DFT results

1L-MoSeTe/1L-Mo0.5W0.5Se2 by r2SCAN+rVV10 with HSE06 band edges -> conduction band offset (top layer relative to the bottom layer) 0.222 eV